ZrCo4Au intermetallic in F-43m, #216 by DFT (r2SCAN) → slope of ln(magnetic moment) vs. ln(volume) 0.95, bulk modulus 179 GPa